Calculated properties

## Pt3ZnMgSi (R3m)
PET-OMAD-S (machine-learned potential) results
unit cell volume (hexagonal axes): 279.6 Å³
number of atoms in the cell: 18

## SrPt2 (Fd-3m)
DFT (PBEsol) results
unit cell volume (Z = 8): 466.7 Å³
volume per atom: 19.44 Å³

## Ga4AlP3As2 (R3m)
PET-OMat-S (machine-learned potential) results
cell volume (hexagonal axes, 30 atoms): 658.9 Å³
volume per atom: 21.96 Å³

## Nb3CN2 (P-6m2)
DFT (PBE) results
volume of the conventional unit cell: 66.73 Å³
number of formula units Z: 1
volume per atom: 11.12 Å³

## CrB-type PdZr
r²SCAN+D3 results
volume of the unit cell: 149.7 Å³
number of formula units Z: 4

## Pb2STe (Pm)
DFT-LDA results
unit-cell volume (4 atoms): 119.6 Å³

## Cd4OF6 (P4_2/nmc)
DFT (r2SCAN) results
conventional cell volume (22 atoms): 305.1 Å³

## Ga2Cu2La (P4/nmm)
DFT (PBEsol) results
unit cell volume: 178.2 Å³
number of atoms in the cell: 10